a (101̄1)-oriented KPO₂NH surface (R3̄) (O termination above KO) was studied in r²SCAN, where its surface formation energy equals 0.38 J/m². Within r2SCAN+U, Li₂CdUCl₈ (P2/m) is found to have an effective density of states for holes at T = 300 K of 6.6e+20 cm⁻³, an E(VB) − E(VB−1) in the spin channel of the valence-band maximum of 0.01 eV and an energy spacing ΔE between the α- and β-spin valence-band tops of 0.87 eV. Within r2SCAN+rVV10, C₁₅H₁₃NO₃ (P1̄) is found to have an E above hull of 189 meV atom⁻¹, an atomization energy per atom of 5.18 eV/atom and a ρ_calc of 1.47 g/cm3. RbNaMgP2O7 (Pna21) was studied in r²SCAN, where its shortest P–O distance equals 1.50 Å, its shortest Mg–O distance equals 1.95 Å, its shortest Na–O distance equals 2.26 Å and its shortest Rb–O distance equals 2.90 Å. Im-3m K(110) on Pmmn Cu3Sn(021) was studied in r2SCAN+rVV10, where its separation work equals 1.01 J/m², its d_min (film–substrate) equals 3.12 Å and its contact potential difference (CPD) equals -2.10 eV. In₆N₅As (P31m) was studied in GFN1-xTB (tight binding), where its average volume per atom equals 18.5 Å³/atom. Rb₂CeAcS₄ (P2/m) was studied in r2SCAN+rVV10, where its mean Bader atomic volume of rubidium equals 28.8 Å^3, its mean Bader atomic volume of cerium equals 21.1 Å^3, its mean Bader atomic volume of actinium equals 25.0 Å^3 and its mean Bader atomic volume of sulfur equals 36.2 Å^3. Within r²SCAN, AgFeOSe (P4/nmm) is found to have an average volume per atom of 17.0 Å³/atom.